Simulation summary

1. orthorhombic Al$_{6}$Zn$_{2}$Pt (Immm): r2SCAN meta-GGA ħω_p (intraband, unscreened) 6.11 eV, smallest principal Drude plasma energy ħω_p 5.49 eV, lowest plasmon energy ħω_pl 15.86 eV, solar absorptivity of the opaque material 38 %, daylight transmittance of a 10 nm film 23 %, spectral extent of optical hyperbolicity 0.00 eV
2. tetragonal Pd$_{7}$ScSb$_{2}$ (I4/mmm): r2SCAN meta-GGA DOS(E$_{F}$) (with SOC) 0.29 per eV per atom
3. monoclinic SnCs$_{2}$As$_{2}$Se$_{9}$ (P2$_{1}$): r2SCAN+rVV10 V$_{zz}$(Sn) -2.76 ×10²¹ V/m², electric field gradient asymmetry η at the tin nucleus 0.02
4. orthorhombic Ni$_{10}$ZrLa (Pmmm): r2SCAN meta-GGA shear elastic modulus 73.2 GPa, E-modulus 192 GPa, Poisson ratio (ν) 0.31, calculated density 8.54 g cm⁻³, B 168 GPa, universal anisotropy factor A$_{U}$ 0.15
5. orthorhombic NbTa$_{2}$Ge$_{6}$ (C222): SevenNet-l3i5 (machine-learned potential) min. optical phonon freq. at Γ (imag. as negative) 107.4 cm⁻¹
6. ordered Hf$_{0.5}$Zr$_{0.5}$O$_{2}$ (Pc), Sr$_\text{Hf}$–Ga$_\text{Hf}$ center, ordered mixed crystal: HSE06 hybrid DFT (remark: the host may rearrange around Ga_Hf–Sr_Hf(0); shallow levels aren't counted) q$_{max}$ (most positive stable charge) 0 e
7. monoclinic CuNi$_{2}$Ba$_{2}$ (Cm): r2SCAN meta-GGA calculated density 5.35 g cm⁻³, formation energy ΔE$_{cp}$ relative to the most competing phases 22 meV/atom, cohesive energy per atom 3.46 eV atom⁻¹, electronic DOS g(E$_{F}$) 0.60 per eV per atom
8. monoclinic V$_{2}$Ni$_{2}$O$_{7}$(1 0 0) slab (P2$_{1}$/c), O-terminated, with O beneath, from the bulk band edges: r2SCAN+U conduction band minimum below the vacuum level 5.69 eV
9. orthorhombic In$_{3}$La$_{2}$ (Fdd2): r2SCAN meta-GGA Re ε$_{r}$ at 633 nm wavelength -1.8, imaginary part of the dielectric constant at a wavelength of 633 nm 19
10. trigonal Bi$_{2}$Te$_{3}$ (P-3m1), conduction electrons: HSE06+SOC 600 K Seebeck coefficient when doped to 1e+18 carriers per cubic centimeter -60 μV K⁻¹, 600 K Seebeck coefficient when doped to 1e+19 carriers per cubic centimeter -107 μV K⁻¹, 600 K Seebeck coefficient when doped to 1e+20 carriers per cubic centimeter -64 μV K⁻¹
11. tetragonal Pd$_{2}$PtMg (P4/mmm), biaxially strained by +2% in the (001) plane: r2SCAN meta-GGA min. optical phonon freq. at Γ (imag. as negative) 115.0 cm⁻¹
12. tetragonal Au$_{5}$Hf$_{3}$ (P4/mmm), neutral Va$_\text{Au}$ (site 3 of 3), Au-rich environment, 32 atoms per supercell: r2SCAN-L (remark: doubtful: it includes the strain energy of another functional's geometry) ΔE$_{f}$ 1.34 eV